Simulation summary

We ran TPSS on BaI2 [Fm-3m] and found that its unit-cell volume (12 atoms) is 577.9 Å³.

We ran DFT-r2SCAN on Fe2Zn [Fd-3m] and found that its unit-cell volume (Z = 8) is 315.8 Å³.

We ran CHGNet 0.3.0 (machine-learned potential) on UAl2 [Fd-3m] and found that its unit-cell volume is 458.2 Å³, its number of formula units Z is 8 and its volume per atom is 19.09 Å³.

When antiperovskite Li3SeH is calculated with DFT (LDA), the unit-cell volume is 56.69 Å³ and the number of atoms in the cell is 5.

We ran rev-vdW-DF2 on 2H-WTe2 [P63/mmc] and found that its unit-cell volume is 152.8 Å³, its number of formula units Z is 2 and its volume per atom is 25.47 Å³.

We ran DFT-r2SCAN on CdHf2TeO8 [Cmmm] and found that its unit-cell volume is 300.0 Å³ and its number of atoms in the cell is 24.

We ran DFT-r2SCAN on Na2Be2F7 [C2/m] and found that its unit-cell volume is 282.7 Å³ and its number of formula units Z is 2.

We ran r²SCANh on FeVO3 [R3c] and found that its unit-cell volume (hexagonal axes) is 300.6 Å³ and its number of formula units Z is 6.